DFT results

- Sr2TiGeO6 (P4/mmm): r2SCAN meta-GGA hydrogenic donor binding energy 43.26 meV, effective donor Bohr radius a$_{D}$ 3.3 angstrom, total (electronic + ionic) dielectric constant ε$_{0}$ for screening of a point charge 51.0